Calculated properties

monoclinic PtGeS₃ (No. 12) by r²SCAN+rVV10 => vibrational contribution to the entropy at 50 K 16.5 J/(mol K), vibrational contribution to the entropy at 100 K 45.5 J/(mol K), vibrational contribution to the entropy at 200 K 99.0 J/(mol K), vibrational contribution to the entropy at 298 K 140.0 J/(mol K), vibrational contribution to the entropy at 600 K 221.0 J/(mol K), vibrational contribution to the entropy at 1000 K 283.5 J/(mol K)
YCuZnAs2 (P3m1) by r²SCAN => vibrational contribution to the entropy at 50 K 21.0 J/(mol K), vibrational contribution to the entropy at 100 K 66.5 J/(mol K), vibrational contribution to the entropy at 200 K 137.5 J/(mol K), vibrational contribution to the entropy at 298 K 184.0 J/(mol K), vibrational contribution to the entropy at 600 K 269.0 J/(mol K), vibrational contribution to the entropy at 1000 K 332.0 J/(mol K)
Ca6NbO8 (Fm-3m) by r²SCAN => vibrational contribution to the entropy at 50 K 9 J/(mol K), vibrational contribution to the entropy at 100 K 54 J/(mol K), vibrational contribution to the entropy at 200 K 184 J/(mol K), vibrational contribution to the entropy at 298 K 297 J/(mol K), vibrational contribution to the entropy at 600 K 532 J/(mol K), vibrational contribution to the entropy at 1000 K 718 J/(mol K)
CaAu2F8 (P4/mcc) by r²SCAN => vibrational contribution to the entropy at 50 K 42 J/(mol K), vibrational contribution to the entropy at 100 K 106 J/(mol K), vibrational contribution to the entropy at 200 K 219 J/(mol K), vibrational contribution to the entropy at 298 K 304 J/(mol K), vibrational contribution to the entropy at 600 K 477 J/(mol K), vibrational contribution to the entropy at 1000 K 613 J/(mol K)